Calculated properties

We ran hybrid DFT (HSE06) on substitutional As on the Te site in hexagonal Zn3S2Te (P6_3mc) (1 of 6 replaced) and found that its theoretical gap between the highest occupied and lowest unoccupied levels is 0.000 eV.